Cu2ZnSiTeS3 (Cm), electrons
functional: r2SCAN + SOC
peak thermoelectric power factor per relaxation time at 300 K: 6.8 ×10¹⁰ W/(m K² s)
peak thermoelectric power factor per relaxation time at 600 K: 24 ×10¹⁰ W/(m K² s)
peak thermoelectric power factor per relaxation time at 900 K: 44 ×10¹⁰ W/(m K² s)

Mg2VO3 (Immm, #71)
functional: r2SCAN+U
shear modulus: 126 GPa
Young's modulus E: 305 GPa

ScMgZr2O (P4/mmm)
functional: r2SCAN
reflectance at 450 nm: 49 %
reflectance at 550 nm: 50 %
reflectance at 633 nm: 50 %
reflectance at 650 nm: 51 %

Tl2GaCrF6 (Pmmn)
functional: r2SCAN+U
energy above the convex hull: 79 meV/atom
D_calc: 6.25 g/cm³
E_form (SOC): -2.313 eV per atom